Simulation summary

With r2SCAN, we obtain for B4 Mn2 Ta1 [Immm, #71] a colour CIELAB (L*) of 79, a colour CIELAB (a*) of 0.00, a colour CIELAB (b*) of 5 and a colour CIELAB (C*) of 5.

Calculations on As1 Ni2 S2 [P6₃/mmc, #194] with r²SCAN+rVV10 yield a colour CIELAB (L*) of 76, a colour CIELAB (a*) of 3, a colour CIELAB (b*) of -8 and a colour CIELAB (C*) of 9.

With r2SCAN, we obtain for Pd4GaBi [Pmna] a colour CIELAB (L*) of 80, a colour CIELAB (a*) of 0.00, a colour CIELAB (b*) of 3 and a colour CIELAB (C*) of 3.

Calculations on Ag3 Au1 La2 Sn4 [P-4m2, #115] with r2SCAN yield a colour CIELAB (L*) of 78, a colour CIELAB (a*) of 0.00, a colour CIELAB (b*) of 0.00 and a colour CIELAB (C*) of 0.00.